First-principles data

C15 Co2Ta / PBE / volume of the unit cell (Z = 8): 304.1 Å³
Mn2CeBaO6 (space group P4/mmm, no. 123) / PBEsol+U / volume of the unit cell: 114.9 Å³ / number of atoms in the cell: 10
Ag4Ba3S5 (space group R-3m, no. 166) / r2SCAN+rVV10 / volume of the unit cell (hexagonal axes, 36 atoms): 903.2 Å³
WN2 (space group P-6m2, no. 187) / PBEsol / volume of the unit cell: 28.23 Å³ / number of formula units Z: 1
SnInAg2 (space group P4/mmm, no. 123) / r2SCAN / volume of the unit cell (4 atoms): 84.26 Å³
PbNb5 (space group P2/m, no. 10) / PBEsol (remark: doubtful: it relaxed to a cell whose proportions differ from the given one's by over 8%) / volume of the unit cell (6 atoms): 110.2 Å³
Ni3Nb (space group Pm-3m, no. 221) / RPBE / volume of the unit cell: 51.19 Å³ / number of atoms in the cell: 4 / volume per atom: 12.80 Å³
Nb2Ru (space group P-3m1) / HSE06 / volume of the unit cell (6 atoms): 96.74 Å³ / volume per atom: 16.12 Å³
CsH2AsO3S (space group Cm) / r2SCAN / volume of the unit cell: 288.0 Å³ / number of atoms in the cell: 16
lawrencite (FeCl2) / HSEsol / volume of the unit cell (hexagonal axes, 9 atoms): 205.4 Å³ / volume per atom: 22.82 Å³
PrGd7Ga8O24 (space group Cm) / r2SCAN / volume of the unit cell (80 atoms): 903.2 Å³ / volume per atom: 11.29 Å³
palmierite-type V2Sr3O8 / HSE06 / volume of the unit cell (hexagonal axes): 553.1 Å³ / number of formula units Z: 3 / volume per atom: 14.18 Å³
InMg2AgTe4 (space group P21/m, no. 11) / r2SCAN / volume of the unit cell (Z = 2): 482.4 Å³
GaB3As3Sb (space group P3m1) / r2SCAN / volume of the unit cell (8 atoms): 135.4 Å³
BiPbAu (space group F-43m, no. 216) / r2SCAN / volume of the unit cell: 343.9 Å³ / number of formula units Z: 4 / volume per atom: 28.66 Å³
Au2Pd2V (space group I4/mmm, no. 139) / r2SCAN / volume of the unit cell: 155.8 Å³ / number of atoms in the cell: 10 / volume per atom: 15.58 Å³
Sr2LuAsO6 (space group Fm-3m) / mBEEF / volume of the unit cell: 511.4 Å³ / number of atoms in the cell: 40
Ga4V8CN3 (space group P-3m1, no. 164) / r2SCAN / volume of the unit cell: 186.1 Å³ / number of atoms in the cell: 16
Ga2Hf8SiGe (space group P422, no. 89) / r2SCAN / volume of the unit cell (12 atoms): 230.8 Å³
Ga2IrRuY (space group I-4m2, no. 119) / BLYP / volume of the unit cell (Z = 2): 191.6 Å³ / volume per atom: 19.16 Å³
Bi2S3 (space group Pnma, no. 62) / PET-MAD-S 1.6+D3(BJ) (machine-learned potential) / volume of the unit cell: 499.3 Å³ / number of atoms in the cell: 20 / volume per atom: 24.97 Å³
Al2NaCsI8 (space group P-3, no. 147) / r2SCAN+rVV10 / volume of the unit cell: 494.2 Å³ / number of formula units Z: 1
InPdSb (space group P42/mmc, no. 131) / r2SCAN+rVV10 / volume of the unit cell: 134.5 Å³ / number of atoms in the cell: 6
RhNiBO5 (space group P-1, no. 2) / r2SCAN+U / volume of the unit cell (Z = 2): 150.6 Å³
Ga2BeO4 (space group Fd-3m, no. 227) / r2SCAN / volume of the unit cell (56 atoms): 504.6 Å³
MnIrCaSi2 (space group I-4m2, no. 119) / HSE06 / volume of the unit cell (Z = 2): 168.1 Å³
SnAu (space group I4/mmm, no. 139) / HSEsol / volume of the unit cell (Z = 2): 89.44 Å³
Ga3Al2N3P2 (space group Cm) / r2SCAN / volume of the unit cell (20 atoms): 283.8 Å³
GaIrLaSi (space group Cmcm, no. 63) / MACE-MPA-0 (machine-learned potential) / volume of the unit cell: 331.0 Å³ / number of formula units Z: 4 / volume per atom: 20.69 Å³
PbCO3 (space group Pmmn, no. 59) / HSE06 / volume of the unit cell (Z = 2): 130.4 Å³
MgVO5As (space group P212121, no. 19) / r2SCAN / volume of the unit cell: 405.1 Å³ / number of formula units Z: 4
Rh2NiCs2Se4 (space group Fmmm, no. 69) / r2SCAN+rVV10 / volume of the unit cell: 975.6 Å³ / number of formula units Z: 4